Calculated properties

The point defect Zr_{Y} in YAl₇N₈ (space group Cm) (Δμ at the growth limit of lowest defect ΔH_f) was studied in r²SCAN with HSE06 band edges (remark: further charges may be stable), where its E_f(q = +1, E_F = E_VBM) equals -3.19 eV, its E_f(q = 0, E_F = E_VBM) equals 0.87 eV and its E_f(q = -1, E_F = E_VBM) equals 6.15 eV. Within r²SCAN with HSE06 band edges, the point defect Si_{O} in cubic scandium(III) oxide (space group Ia-3) (Δμ at the growth limit of lowest defect ΔH_f) (remark: further charges may be stable) is found to have an E_f(q = -2, E_F = E_VBM) of 14.40 eV. The point defect Zr_{Ti} in Sr₄Zr₃TiO₁₂ (space group P-1) (Δμ at the growth limit of lowest defect ΔH_f) was studied in r²SCAN with HSE06 band edges (remark: further charges may be stable; Its formation energy is below zero at every Fermi level, so either the crystal takes up this defect in bulk, or a competing phase that would limit it isn't listed), where its E_f(q = 0, E_F = E_VBM) equals -0.26 eV. Within r²SCAN with HSE06 band edges, the point defect V_{S} in CuNbS₃ (space group Pnma) (4c position, (x, y, z) = (0.42, 0.25, 0.67), growth chemical potentials minimizing the defect's E_form) (remark: further charges may be stable) is found to have an E_f(q = +2, E_F = E_VBM) of 0.11 eV, an E_f(q = +1, E_F = E_VBM) of 0.90 eV and an E_f(q = 0, E_F = E_VBM) of 1.85 eV.